Calculated properties

AgIr3S6 (No. 12) | HSE06 hybrid DFT | static permittivity 9.9
Hf2VB6 (No. 191) | r2SCAN+rVV10 | volume 9.1 Å³ per atom
Y4InS2 (No. 63) | r2SCAN+rVV10 | interband ε2 (3 eV) 8.3 | interband ε2 (5 eV) 6.0
double perovskite Ca2CrSbO6 | r2SCAN meta-GGA | calculated band gap 1.91 eV